Calculated properties

MACE-MPA-0 (machine-learned potential) gives NbPtZn (Cmcm, #63) (remark: doubtful: it relaxed to a cell whose proportions differ from the given one's by over 8%) a conventional cell volume (12 atoms) of 196.4 Å³ and a volume per atom of 16.37 Å³.
r2SCAN meta-GGA gives KC₅ (Pmmm, #47) a unit-cell volume (24 atoms) of 288.7 Å³.
r2SCAN meta-GGA predicts that Zr₂FeCo (Fm3̄m, #225) has a unit cell volume of 262.1 Å³, a number of atoms in the cell of 16 and a volume per atom of 16.38 Å³.
r2SCANh gives Y3ScO6 (R-3) a unit cell volume (hexagonal axes, 60 atoms) of 842.4 Å³.
MACE-MPA-0 (machine-learned potential) predicts that SrNiLiGa (R3m, #160) has a conventional cell volume (hexagonal axes) of 258.2 Å³ and a number of formula units Z of 3.
r2SCAN meta-GGA gives TaW3 (Immm) a unit-cell volume (Z = 2) of 130.6 Å³ and a volume per atom of 16.33 Å³.
DFT-LDA gives RuCoSi (F4̄3m, #216) a unit cell volume (12 atoms) of 157.4 Å³.
r2SCAN meta-GGA gives AgZn₂GaO₄ (I4̄2m, #121) a cell volume of 202.5 Å³ and a number of formula units Z of 2.
r2SCAN meta-GGA gives Mg₂SiO₄ (Imma, #74) a unit-cell volume (Z = 4) of 268.8 Å³.
SevenNet-l3i5+D3(BJ) (machine-learned potential) predicts that BiSbSe₂Te (R3m, #160) has a cell volume V (hexagonal axes, Z = 3) of 431.4 Å³.
r2SCAN meta-GGA predicts that Mn₂Rh₁₂P₇ (P6̄, #174) has a conventional cell volume (Z = 1) of 290.8 Å³.
HSE06 hybrid DFT predicts that Pd2Si (Fm-3m) has a volume of the conventional unit cell of 182.9 Å³, a number of atoms in the cell of 12 and a volume per atom of 15.24 Å³.
PET-MAD-S 1.6 (machine-learned potential) gives Nb6PtGa (I4/mmm) a conventional cell volume (16 atoms) of 277.9 Å³.
SevenNet-0 (machine-learned potential) gives Mg₃Zn₅O₈ (Pm, #6) a volume of the unit cell (16 atoms) of 197.4 Å³ and a volume per atom of 12.34 Å³.
r2SCAN+D3(BJ) predicts that Nb₈Te₃Se (I4mm, #107) has a cell volume of 501.7 Å³ and a number of formula units Z of 2.
DFT (PBE) gives Pd₆Bi₃SbSe₄ (Cm, #8) a volume of the unit cell of 626.2 Å³, a number of atoms in the cell of 28 and a volume per atom of 22.36 Å³.
r2SCAN meta-GGA gives BaCu4As2 (R-3m) a unit cell volume (hexagonal axes) of 375.3 Å³ and a number of atoms in the cell of 21.
rigid-ion Morse (force field) predicts that Sc₂ZnO₄ (R3m, #160) has a conventional cell volume (hexagonal axes, 21 atoms) of 260.3 Å³ and a volume per atom of 12.39 Å³.
PET-OMat-S (machine-learned potential) predicts that Ba₃SrO₄ (Pm3̄m, #221) has a unit-cell volume of 169.2 Å³ and a number of atoms in the cell of 8.
r2SCAN+rVV10 predicts that CsLaSeS (R3m, #160) has a volume of the unit cell (hexagonal axes) of 407.6 Å³ and a number of formula units Z of 3.
DFT (PBE) predicts that CuAlO₂ (R3̄m, #166) has a cell volume V (hexagonal axes) of 115.2 Å³, a number of formula units Z of 3 and a volume per atom of 9.597 Å³.
rigid-ion Morse (force field) gives MgZn5O6 (P3m1) a unit cell volume (12 atoms) of 140.4 Å³.
DFT (PBEsol) predicts that Cu3In2FeS6 (C2) (remark: not the ground state) has a volume of the unit cell (Z = 2) of 468.9 Å³.
PET-OMAD-S (machine-learned potential) gives HfSnS₄ (Pnc2, #30) a conventional cell volume of 260.3 Å³, a number of atoms in the cell of 12 and a volume per atom of 21.69 Å³.
optB88-vdW gives BaLa₂In₂S₇ (Pbam, #55) a unit-cell volume of 594.0 Å³ and a number of formula units Z of 2.
DFT (PBEsol) predicts that K₅Li₃O₄ (P4̄3m, #215) has a unit-cell volume of 207.1 Å³ and a number of atoms in the cell of 12.
r2SCAN+rVV10 predicts that Mg₄CdSe₅ (I4̄, #82) has a unit cell volume of 529.4 Å³, a number of atoms in the cell of 20 and a volume per atom of 26.47 Å³.
SCAN+rVV10 predicts that LiTaNb₂O₈ (Cm, #8) has a unit-cell volume of 315.6 Å³ and a number of formula units Z of 2.
MACE-MPA-0+D3(BJ) (machine-learned potential) predicts that Zn₂GaAl₂InO₈ (C2/m, #12) has a cell volume V of 299.6 Å³ and a number of formula units Z of 2.
r2SCAN meta-GGA gives Sc₃Ga₅O₁₂ (Ia3̄d, #230) a volume of the unit cell (160 atoms) of 1707 Å³.
DFT (PBEsol) predicts that RbAgAlF₆ (C2, #5) has a unit-cell volume (Z = 2) of 306.4 Å³.
r2SCAN+U gives MnSnO₄ (P2/c, #13) a unit cell volume (Z = 2) of 125.6 Å³.